Computed values

At the MS0 level, Heusler NbRu₂Al shows a cell volume (16 atoms) of 231.8 Å³.
At the r²SCAN level, TiTa₃ intermetallic (Fm-3m) shows a cell volume of 284.3 Å³ and a number of atoms in the cell of 16.
At the r²SCAN level, barium molybdenum nitride (Ba₂MoN₃) (Cmce) shows a cell volume of 945.1 Å³ and a number of formula units Z of 8.
According to r²SCAN, Ti2PtPdCu2Al2 (P-4m2) has a cell volume (Z = 1) of 114.1 Å³.
According to MACE-MPA-0 (machine-learned potential), SrMgAlTaO₆ (F-43m) has a cell volume (Z = 4) of 466.6 Å³ and a volume per atom of 11.66 Å³.
According to r²SCAN+rVV10, cesium praseodymium cadmium sulfide (CsPrCdS₃) (Cmcm) has a cell volume of 719.0 Å³ and a number of formula units Z of 4.
According to WC, MgScZr intermetallic (I4mm) has a cell volume of 135.5 Å³ and a number of formula units Z of 2.
At the OFR2 level, Ni₂Ru intermetallic (Immm) shows a cell volume of 68.70 Å³ and a number of atoms in the cell of 6.
According to SevenNet-0 (machine-learned potential), iron cobalt nickel boride (Fe₂CoNiB₂) (Cm) has a cell volume (12 atoms) of 106.6 Å³ and a volume per atom of 8.882 Å³.
According to GGA-PBEsol, MnCoNi₆ intermetallic (P4/mmm) has a cell volume (8 atoms) of 85.04 Å³.
At the SevenNet-0 (machine-learned potential) level, Si₆CSn₄Ge (P1) shows a cell volume of 271.4 Å³ and a number of formula units Z of 1.
According to GGA-PBEsol, strontium telluride (SrTe₂) (C2/c) has a cell volume (12 atoms) of 420.4 Å³.
According to HSE06, gallium aluminum phosphide (GaAl₂P₃) (Immm) has a cell volume (Z = 2) of 194.9 Å³.
According to r²SCAN, CaAgAuIn intermetallic (F-43m) has a cell volume (Z = 4) of 340.3 Å³.
At the MACE-MPA-0+D3(BJ) (machine-learned potential) level, lanthanum scandium aluminum oxide (LaScAl₂O₆) (I-42m) shows a cell volume (20 atoms) of 204.6 Å³ and a volume per atom of 10.23 Å³.
According to r²SCAN, calcium manganese tantalum oxide (Ca₂MnTaO₆) (P2₁/m) has a cell volume of 235.0 Å³ and a number of formula units Z of 2.
According to GGA-PBEsol, gallium aluminum antimonide (GaAlSb₂) (P-4m2) has a cell volume of 115.8 Å³, a number of formula units Z of 1 and a volume per atom of 28.95 Å³.
According to rev-vdW-DF2, tin oxide (SnO) (P6₃mc) has a cell volume (Z = 4) of 155.2 Å³.
According to PET-OMat-S (machine-learned potential), MnRh₅Ni₂ intermetallic (I4/mmm) has a cell volume of 209.7 Å³, a number of formula units Z of 2 and a volume per atom of 13.10 Å³.
At the HSE12+SOC level, ZrCdMg2 (P4/mmm) shows a cell volume (4 atoms) of 85.32 Å³.
According to r²SCAN+rVV10, Cs₂Sb₂TeS₃ (P-1) has a cell volume of 549.9 Å³ and a number of atoms in the cell of 16.
According to GGA-PBEsol, Sn (P6₃/mmc) has a cell volume of 278.8 Å³ and a number of atoms in the cell of 8.
According to GGA-PBEsol, HgMg₃S₃Te (P3m1) has a cell volume of 205.5 Å³ and a number of formula units Z of 1.
According to r²SCAN, Er₃Ni₇Be₂ intermetallic (R-3m) has a cell volume (hexagonal axes) of 477.0 Å³ and a number of formula units Z of 3.